We ran r2SCAN on MoAl₅ (P6₃22, hexagonal) and found that its intraband plasma frequency Ωp is 3.8 eV, its ⟨v_F²⟩^(1/2) is 0.72 ×10⁶ m/s, its logarithmic average phonon frequency ω_log is 29 meV, its α²F(ω)/ω-weighted RMS phonon energy is 32 meV, its λ⟨ω²⟩ is 170 meV² and its λ-weighted median phonon energy is 30 meV. We ran r2SCAN on TiMo₃Mn₆Ge₂ (P3m1, trigonal) and found that its G-modulus is 95 GPa and its Young's modulus E is 235 GPa. When Ca₂LaUS₆ (R3, rhombohedral) is calculated with r2SCAN+rVV10, the largest on-site spin moment (sphere-integrated) is 1.20 μB. When CsAuO (I4/mmm) (at 300 K) is calculated with r2SCAN+rVV10, the a-axis lattice thermal conductivity of a single 100 nm grain is 1.0 W m-1 K-1, the phonon thermal conductivity in the b direction inside one 100 nm grain is 1.0 W m-1 K-1 and the κL along c in a single 100 nm grain is 1.5 W m-1 K-1. When C20H18CoN6O10 (P-1) is calculated with r2SCAN+rVV10, the effective DOS Nv (T = 300 K) is 6.6e+20 cm^-3, the splitting between the top valence band and the next same-spin band is 0.00 eV and the energy separation between the spin-up and spin-down valence-band maxima is 0.55 eV. We ran r2SCAN on HfZr₃In₂C₂ (P3m1, trigonal) and found that its imaginary dielectric function ε2 (interband only) at 0.5 eV is 21, its imaginary dielectric function ε2 (interband only) at 0.75 eV is 22, its imaginary dielectric function ε2 (interband only) at 1 eV is 26, its imaginary dielectric function ε2 (interband only) at 1.25 eV is 18, its imaginary dielectric function ε2 (interband only) at 1.5 eV is 18 and its imaginary dielectric function ε2 (interband only) at 2 eV is 18. We ran r2SCAN on TaNiSi (Pnma, orthorhombic) (remark: metallic, and in good metals electrons carry most of the heat) and found that its B/G ratio is 2.19, its longitudinal wave speed cL is 5.85 km s⁻¹, its transverse speed of sound is 3.11 km s⁻¹, its Debye sound velocity vD is 3.48 km s⁻¹, its TD is 438 K and its κL,min is 1.2 W m-1 K-1. We ran r2SCAN on silver selenide (Pnma, orthorhombic) and found that its one-dimensional r.m.s. amplitude of vibration of silver atoms at 0 K is 0.051 Å and its one-dimensional r.m.s. amplitude of vibration of selenium atoms at 0 K is 0.048 Å. We ran r2SCAN on weberite-type Ag₂MgGaF₇ and found that its G-modulus is 30.7 GPa, its Young's modulus E is 82.1 GPa, its Poisson's ratio is 0.34, its ρ_calc is 5.19 g/cm3, its bulk modulus −V(∂P/∂V) is 82.2 GPa and its elastic anisotropy index Aᵁ is 0.13. We ran TPSS on WNi₃Zn₂ (P4/mmm, tetragonal) (remark: doubtful: it includes the strain energy of another functional's geometry) and found that its enthalpy of formation is -0.2 eV atom⁻¹. When V2MoSn (P4/mmm) is calculated with r2SCAN, the real part ε1 of the complex permittivity for 633 nm light is 11 and the Im(ε) at 633 nm is 30. We ran PBEsol on ScCoGe(10-10) (P-62m, hexagonal) (11.0 Å film) and found that its vacuum work function is 3.7 eV. When K₂MnTe₂ (Ibam, orthorhombic) is calculated with r2SCAN+rVV10 and HSE06, the static εr is 7. We ran r2SCAN + SOC on hole carriers in Nb₂S₉ (P-1, triclinic) (remark: The undoped crystal's own electrons and holes change the coefficient by 10 μV/K or more up to 10¹⁸ per cm³ at 900 K, and the second set's often at heavier doping and lower temperature too. Those values hang on the gap, and on giving electrons and holes the same relaxation time. r2SCAN usually makes a gap too narrow. HSE06 gives these bands a gap of 2.04 eV) and found that its Seebeck coefficient S at T = 600 K and doping concentration 1e+18 cm⁻³ is 694 uV/K, its Seebeck coefficient S at T = 600 K and doping concentration 1e+19 cm⁻³ is 496 uV/K, its Seebeck coefficient S at T = 600 K and doping concentration 1e+20 cm⁻³ is 297 uV/K and its Seebeck coefficient S at T = 600 K and doping concentration 1e+21 cm⁻³ is 95 uV/K. When C₁₂H₁₆Cl₂AuN₄O₂ (P-1, triclinic) is calculated with HSE06+D3(BJ), the atomic volume is 10 A^3/atom. When LaInGeS4 (P21) is calculated with r2SCAN and r2SCAN+rVV10 (remark: signs depend on the cell's orientation), the EO coefficient r41 is -0.32 pm/V and the EO coefficient r63 is 0.12 pm/V. When VReOF₅·4H₂O (P2₁, monoclinic) is calculated with r2SCAN+U+rVV10, the enthalpy of formation is -1.7 eV atom⁻¹. When a neutral As-on-S antisite (As_S) in LaAsS (Pnma, orthorhombic) (48-atom cell) is calculated with AM05, the computed E_LUMO − E_HOMO is 0.000 eV. When NaSrBeF5 (C2/c) is calculated with r2SCAN shifted to the HSE06 gap, the photon energy hν at the 1 per micron onset of direct absorption is 8.69 eV, the computed onset energy in excess of the band gap Eg is 0.12 eV, the photon energy hν at the 10 per micron onset of direct absorption is 10.17 eV, the direct contribution to the absorption coefficient at 589 nm is 0.00 per μm and the theoretical maximum power conversion efficiency of a 0.5 μm thick solar cell from direct absorption is 0.0 %. When Fr₂KTaPo₄ (I-42m, tetragonal) is calculated with r2SCAN+rVV10 (remark: One compound that might be among its lowest competing phases, Ta21Po13 (structure by analogy, space group P6mm, with 136 atoms in its primitive cell), went uncalculated, so the energy above the hull may be too low), the convex hull distance ΔE_hull is 24 meV atom⁻¹. When MnRh2Se4 (Fd-3m) is calculated with r2SCAN, the Néel temperature is 230 K, the mean-field critical temperature is 262 K, the Weiss constant θ is -200 K and the magnon bandwidth W is 29 meV. When PdRhF₆ (R-3, rhombohedral) is calculated with r2SCAN, the vibrational free energy F_vib at T = 50 K is 55 meV atom⁻¹, the vibrational free energy F_vib at T = 100 K is 53 meV atom⁻¹, the vibrational free energy F_vib at T = 200 K is 42 meV atom⁻¹, the vibrational free energy F_vib at T = 298 K is 22 meV atom⁻¹, the vibrational free energy F_vib at T = 600 K is -76 meV atom⁻¹ and the vibrational free energy F_vib at T = 1000 K is -263 meV atom⁻¹. When Pr2Mn3Sb4S12 (P-1) is calculated with r2SCAN, the electron DOS mass mde is 0.94 m_0, the 300 K effective density of conduction-band states NC is 2.3e+19 cm^-3, the energy separation to the next conduction band of the same spin is 0.01 eV, the effective hole mass is 3.0 m_0, the m*_DOS,h is 3.6 m_0 and the effective DOS Nv (T = 300 K) is 1.7e+20 cm^-3. When Sc6NiCu (I4/mmm) is calculated with r2SCAN, the ρ_calc is 3.91 g/cm3.